DFT results

According to LDA, Hg4SSeTe2 (space group P-42m) has a volume of the conventional unit cell of 231.8 Å³ and a number of atoms in the cell of 8. At the PBEsol level, In8CdAu (space group C222) shows a volume of the conventional unit cell (20 atoms) of 495.7 Å³.